Computed values

| formula | space group | theory | remark | result |
|---|---|---|---|---|
| B$_7$P$_2$Bi$_3$Sb$_2$ | R3m | PET-MAD-S 1.6 (machine-learned potential) | - | volume of the unit cell (hexagonal axes) 721.6 Å³; number of atoms in the cell 42; volume per atom 17.18 Å³ |
| MoWS$_4$ | P-6m2 | PBE+D3(BJ) | - | unit cell volume 104.0 Å³; number of atoms in the cell 6 |
| TiFe5 | Cmmm | DFT (PBEsol) | doubtful: it relaxed to a cell whose proportions differ from the given one's by over 8% | cell volume 137.0 Å³; number of atoms in the cell 12 |
| HfZr2Ir2Cu | C2/m | SevenNet-0 (machine-learned potential) | doubtful: it relaxed to a cell whose proportions differ from the given one's by over 8% | unit cell volume (Z = 4) 430.0 Å³; volume per atom 17.92 Å³ |
| PdTe4 | Pmna | r2SCAN meta-GGA | - | volume of the conventional unit cell 290.9 Å³; number of atoms in the cell 10 |
| Ag2CdSe4 | I41/a | HSE06 hybrid DFT | - | unit-cell volume (28 atoms) 649.5 Å³ |
| ZnAlSbSe | R3m | HSE06 hybrid DFT | - | unit-cell volume (hexagonal axes, 12 atoms) 316.4 Å³ |
| CaRh$_6$GeAs$_3$ | P-6m2 | r2SCAN meta-GGA | - | unit-cell volume 170.1 Å³; number of atoms in the cell 11; volume per atom 15.46 Å³ |
| 3C-silver | - | DFT (PBE) | - | cell volume (4 atoms) 71.26 Å³; volume per atom 17.82 Å³ |
| Si2N2O | Cmc21 | PET-OMat-S (machine-learned potential) | - | cell volume (Z = 4) 243.1 Å³ |
| MgMoRu2 | P4/mmm | r2SCAN meta-GGA | - | conventional cell volume (Z = 1) 59.23 Å³; volume per atom 14.81 Å³ |
| Zr4PtCu | I422 | MACE-MPA-0 (machine-learned potential) | - | conventional cell volume (12 atoms) 241.0 Å³ |
| Gd$_3$Pd$_2$Au$_7$ | P4/mmm | r2SCAN meta-GGA | - | unit cell volume 238.1 Å³; number of formula units Z 1 |
| YScN$_2$ | P4/mmm | DFT (PBEsol) | - | conventional cell volume (Z = 1) 51.30 Å³ |
| V$_3$As$_2$ | C2/m | r2SCAN meta-GGA | - | volume of the conventional unit cell 304.4 Å³; number of formula units Z 4 |
| CsNO$_2$ (cesium nitrite) | P3$_1$21 | r2SCAN+rVV10 | - | cell volume V (12 atoms) 238.9 Å³ |
| LaCe$_2$AcN$_4$ | P2/m | r2SCAN meta-GGA | - | unit cell volume (Z = 1) 143.0 Å³ |
| NiMn₄Y | Cmcm | DFT (PBE) | - | volume of the conventional unit cell 382.8 Å³; number of atoms in the cell 24 |
| VFePt2 | P4/mmm | PET-OMat-S (machine-learned potential) | - | conventional cell volume 55.81 Å³; number of formula units Z 1 |
| tetragonal zirconium dihydride | - | PET-OMAD-S (machine-learned potential) | - | unit cell volume (6 atoms) 53.58 Å³; volume per atom 8.929 Å³ |
| AuVO$_3$ | Imma | r2SCAN meta-GGA | - | cell volume V (20 atoms) 381.8 Å³ |
| Hf$_3$Au$_4$ | I4/mmm | r2SCAN meta-GGA | - | unit cell volume (Z = 2) 264.2 Å³ |
| LiInSe$_2$ (lithium indium selenide) | P3m1 | DFT-LDA | - | unit cell volume (Z = 1) 98.55 Å³; volume per atom 24.64 Å³ |
| MgHgS$_2$ | P-4m2 | r2SCAN meta-GGA | - | unit cell volume 97.00 Å³; number of atoms in the cell 4; volume per atom 24.25 Å³ |
| CuCo4AlSe8 | F-43m | DFT-LDA | - | unit cell volume 976.9 Å³; number of formula units Z 4 |
| InGa$_2$Ge$_3$ | R3m | r2SCAN meta-GGA | - | unit cell volume (hexagonal axes) 1650 Å³; number of formula units Z 12 |
| Pa2SO3 | Pn-3m | MACE-MPA-0 (machine-learned potential) | - | cell volume V 190.7 Å³; number of atoms in the cell 12 |
| geikielite (magnesium titanate) | - | PET-MAD-S 1.6 (machine-learned potential) | - | volume of the unit cell (hexagonal axes, 30 atoms) 306.6 Å³; volume per atom 10.22 Å³ |
| ZnAlSbTe | Pmn2$_1$ | r2SCAN+rVV10 | - | volume of the unit cell (8 atoms) 229.3 Å³; volume per atom 28.66 Å³ |
| SrScAgSSe$_2$ | Cmcm | DFT (PBEsol) | - | cell volume V (Z = 4) 530.7 Å³; volume per atom 22.11 Å³ |
| Ba2MgInZn2Ga4 | C222 | r2SCAN+rVV10+SOC | - | unit cell volume 466.1 Å³; number of atoms in the cell 20 |
| Ba$_5$Ag$_2$AuO | Cmc2$_1$ | r2SCAN meta-GGA | - | cell volume (36 atoms) 1358 Å³ |